## La2SiBC in P21/m
r2SCAN results
average partial charge on lanthanum by Bader partitioning: 1.51 e
average partial charge on silicon by Bader partitioning: -0.85 e
average partial charge on boron by Bader partitioning: 0.03 e
average partial charge on carbon by Bader partitioning: -2.21 e

## K3Pa2NpN6 in C2/m
r2SCAN results
electron effective mass along [010]: 6.5 m_0
m_e* (2° from [100]): 16 m_0